Q: What does r²SCAN give for tetragonal Nb19ZrBa8O36 (space group No. 123)?
A: The unit cell volume (64 atoms) is 860.2 Å³ and the volume per atom is 13.44 Å³.

Task: estimate the PET-OMat-S+D3(BJ) (machine-learned potential) result for cuprite (copper(I) oxide).
Answer: unit cell volume 75.93 Å³, number of formula units Z 2 and volume per atom 12.65 Å³

Q: What does r²SCAN give for Co5ZnGeSi (space group Pmmn)?
A: The unit cell volume is 178.2 Å³ and the number of atoms in the cell is 16.

Q: What does PBEsol give for orthorhombic SnSi5C2 (space group No. 25)?
A: The unit cell volume is 115.7 Å³, the number of formula units Z is 1 and the volume per atom is 14.46 Å³.

Q: What does HSEsol give for K2S (space group Fm-3m)?
A: The unit cell volume is 393.8 Å³ and the number of formula units Z is 4.

Q: What does r2SCAN+rVV10 give for monoclinic AgSeCl (space group No. 12)?
A: The unit cell volume (12 atoms) is 278.0 Å³.

Q: What does PBE+SOC give for cubic indium germanate?
A: The unit cell volume is 962.4 Å³ and the number of formula units Z is 8.

Task: estimate the r2SCAN+rVV10 result for tetragonal RhNb (space group No. 123).
Answer: unit cell volume 30.98 Å³ and number of atoms in the cell 2

Q: What does PBE+SOC give for trigonal InBNP (space group No. 156)?
A: The unit cell volume (4 atoms) is 56.46 Å³.

Task: estimate the LDA result for cubic Al4YCe (space group No. 216).
Answer: unit cell volume (Z = 4) 471.3 Å³

Q: What does HSE06 give for SrNiF4 (space group Cmc21) (remark: not the ground state)?
A: The unit cell volume (Z = 4) is 328.3 Å³.

Task: estimate the EAM (force field) result for orthorhombic Al3Cu (space group No. 65).
Answer: unit cell volume (8 atoms) 111.7 Å³

Task: estimate the HSEsol result for cotunnite-type PbBr2 (space group Pnma).
Answer: unit cell volume (12 atoms) 361.1 Å³

Q: What does HSE12 give for orthorhombic Mg3Te2Se (space group No. 71)?
A: The unit cell volume (Z = 2) is 289.5 Å³ and the volume per atom is 24.13 Å³.

Q: What does r2SCAN+rVV10 give for trigonal Hf3Te5 (space group No. 147)?
A: The unit cell volume is 1383 Å³ and the number of formula units Z is 6.

Task: estimate the PET-OMAD-S (machine-learned potential) result for Ba4Au3Zn (space group Pmm2).
Answer: unit cell volume 259.7 Å³, number of formula units Z 1 and volume per atom 32.47 Å³

Task: estimate the PET-MAD-S 1.6 (machine-learned potential) result for CuGeTe (space group Pmn21).
Answer: unit cell volume 127.1 Å³ and number of atoms in the cell 6

Task: estimate the r2SCAN+rVV10 result for tetragonal MgFr2I4 (space group No. 139).
Answer: unit cell volume (14 atoms) 646.8 Å³ and volume per atom 46.20 Å³

Q: What does optB88-vdW give for anti-CdI2-type dititanium oxide?
A: The unit cell volume is 36.77 Å³, the number of formula units Z is 1 and the volume per atom is 12.26 Å³.

Task: estimate the PBEsol result for alpha-sodium molybdate.
Answer: unit cell volume (Z = 8) 751.0 Å³

Q: What does SevenNet-0 (machine-learned potential) give for orthorhombic CaB2Se4 (space group No. 66)?
A: The unit cell volume is 598.2 Å³ and the number of formula units Z is 4.

Q: What does r2SCAN+rVV10 give for zinc-blende GaBi (space group F-43m)?
A: The unit cell volume is 252.2 Å³ and the number of atoms in the cell is 8.

Q: What does PBE give for KBiZrTiO6 (space group Cm)?
A: The unit cell volume (Z = 2) is 350.8 Å³.

Task: estimate the PBEsol result for Ag3VO4 (space group C2/c).
Answer: unit cell volume 447.2 Å³, number of atoms in the cell 32 and volume per atom 13.98 Å³

Task: estimate the r²SCAN result for orthorhombic PtIrRh (space group No. 63).
Answer: unit cell volume 172.8 Å³, number of atoms in the cell 12 and volume per atom 14.40 Å³

Task: estimate the HSE06 result for Sn3GeSi2 (space group P-1).
Answer: unit cell volume (12 atoms) 328.0 Å³ and volume per atom 27.33 Å³

Task: estimate the PBEsol result for β-sodium disulfide.
Answer: unit cell volume (8 atoms) 172.6 Å³

Task: estimate the SevenNet-0 (machine-learned potential) result for hexagonal PbCuNd (space group No. 194) (remark: not the ground state).
Answer: unit cell volume (6 atoms) 148.1 Å³

Q: What does r²SCAN give for orthorhombic Y4SiSe3 (space group No. 65)?
A: The unit cell volume (Z = 2) is 390.4 Å³.

Task: estimate the r²SCAN result for Ca3Ni2 (space group I4/mmm).
Answer: unit cell volume (Z = 2) 267.8 Å³

Task: estimate the PET-OMat-S (machine-learned potential) result for tetragonal ZnPd2Ni4Mo (space group No. 115).
Answer: unit cell volume (Z = 1) 102.3 Å³

Q: What does PBE give for CsAl2I7 (space group I41md)?
A: The unit cell volume is 6576 Å³ and the number of formula units Z is 4.